Simulation summary

PBEsol+DMFT at 600 K with a fixed double counting run on tetragonal MgPd8 (I4/mmm, No. 139) finished: relative DMFT spectral weight of the magnetic ions at the poorer gap edge (taken as 0 for no gap or a gap set by a wide band) = 0.00 %, electronic heat capacity coefficient by DMFT = 27.45 mJ/(mol K²)
r²SCAN run on tetragonal HfAu (P4/nmm, No. 129) finished: S_vib at 50 K = 12.4 J/(mol K), S_vib at 100 K = 35.4 J/(mol K), S_vib at 200 K = 66.0 J/(mol K), S_vib at 298 K = 85.2 J/(mol K), S_vib at 600 K = 119.6 J/(mol K), S_vib at 1000 K = 145.0 J/(mol K)
r²SCAN run on orthorhombic Sc3Mg2In3 (Immm, No. 71) finished: E_above_hull = 84 meV per atom, cohesive energy E_c = 3.18 eV per atom, DOS(E_F) = 0.55 per eV per atom, bare Sommerfeld coefficient = 10.40 mJ/(mol K²), mass per unit volume = 4.88 g/cm³
r²SCAN run on Ti6FePd (C2/m) finished: E_above_hull = 107 meV per atom, cohesive energy E_c = 4.73 eV per atom, DOS(E_F) = 0.81 per eV per atom, bare Sommerfeld coefficient = 15.20 mJ/(mol K²), mass per unit volume = 5.99 g/cm³
r²SCAN run on trigonal LiAc3Ru2O9 (P-3m1, No. 164) finished: E_above_hull = 16 meV per atom, cohesive energy E_c = 5.96 eV per atom, DOS(E_F) = 0.17 per eV per atom, bare Sommerfeld coefficient = 5.9 mJ/(mol K²), mass per unit volume = 9.09 g/cm³, ΔH_f (incl. SOC) = -2.599 eV per atom
r²SCAN run on rhombohedral Ca2MgNi16 (R3m, No. 160) finished: E_above_hull = 16 meV per atom, cohesive energy E_c = 4.29 eV per atom, DOS(E_F) = 0.99 per eV per atom, bare Sommerfeld coefficient = 44.3 mJ/(mol K²), mass per unit volume = 7.24 g/cm³
r²SCAN run on orthorhombic Nb5MnRu6 (Immm, No. 71) finished: E_above_hull = 20 meV per atom, cohesive energy E_c = 6.39 eV per atom, DOS(E_F) = 0.59 per eV per atom, bare Sommerfeld coefficient = 16.7 mJ/(mol K²), mass per unit volume = 10.07 g/cm³
r²SCAN run on tetragonal CeFeGe3 (I4mm, No. 107) finished: S_vib at 50 K = 18.5 J/(mol K), S_vib at 100 K = 61.5 J/(mol K), S_vib at 200 K = 129.5 J/(mol K), S_vib at 298 K = 175.5 J/(mol K), S_vib at 600 K = 260.0 J/(mol K), S_vib at 1000 K = 323.0 J/(mol K)
r²SCAN run on tetragonal Sr2Pd4Ga3Si (P-4m2, No. 115) finished: E_above_hull = 38 meV per atom, cohesive energy E_c = 4.05 eV per atom, DOS(E_F) = 0.46 per eV per atom, bare Sommerfeld coefficient = 10.8 mJ/(mol K²), mass per unit volume = 7.10 g/cm³
r²SCAN run on RhAu5 (Amm2) finished: E_above_hull = 95 meV per atom, cohesive energy E_c = 3.66 eV per atom, DOS(E_F) = 0.46 per eV per atom, bare Sommerfeld coefficient = 6.48 mJ/(mol K²), mass per unit volume = 17.76 g/cm³, ΔH_f (incl. SOC) = 0.084 eV per atom
r²SCAN run on orthorhombic FeRhPt14 (Amm2, No. 38) finished: E_above_hull = 48 meV per atom, cohesive energy E_c = 5.65 eV per atom, DOS(E_F) = 1.22 per eV per atom, bare Sommerfeld coefficient = 46.1 mJ/(mol K²), mass per unit volume = 19.82 g/cm³, ΔH_f (incl. SOC) = -0.048 eV per atom
r²SCAN run on tetragonal Nb2Mn5AlB2 (P4/mbm, No. 127) finished: E_above_hull = 101 meV per atom, cohesive energy E_c = 4.81 eV per atom, DOS(E_F) = 0.35 per eV per atom, bare Sommerfeld coefficient = 8.2 mJ/(mol K²), mass per unit volume = 7.16 g/cm³
r²SCAN run on orthorhombic Mg3Pd2As2 (Pbcm, No. 57) finished: E_above_hull = 69 meV per atom, cohesive energy E_c = 3.36 eV per atom, DOS(E_F) = 0.17 per eV per atom, bare Sommerfeld coefficient = 2.80 mJ/(mol K²), mass per unit volume = 5.89 g/cm³
PBEsol+DMFT run on orthorhombic ScTiFe2Re2 (Imm2, No. 44) finished: Sommerfeld parameter γ = 40.296 mJ/(mol K²)
r²SCAN+U run on orthorhombic ZnCrRhO4 (Imma, No. 74) finished: isochoric heat capacity C_V at T = 50 K = 11.9 J/(mol K), isochoric heat capacity C_V at T = 100 K = 41.3 J/(mol K), isochoric heat capacity C_V at T = 200 K = 95.2 J/(mol K), isochoric heat capacity C_V at T = 298 K = 127.4 J/(mol K), isochoric heat capacity C_V at T = 600 K = 160.3 J/(mol K), isochoric heat capacity C_V at T = 1000 K = 169.4 J/(mol K)
PBEsol+DMFT run on trigonal ordered Hf1.5Ti0.5TaN3 (P3m1, No. 156) finished: Sommerfeld parameter γ = 2.556 mJ/(mol K²)